r2SCAN+rVV10 predicts that orthorhombic AlSbSe₃ (Cmc2₁) has a hydrogenic acceptor binding energy of 79.4 meV, a hydrogenic acceptor radius of 5.3 Å, a hydrogenic donor ionization energy ED of 68.6 meV, an effective donor Bohr radius aD of 5.8 Å and a static dielectric constant for point-charge screening of 18.2.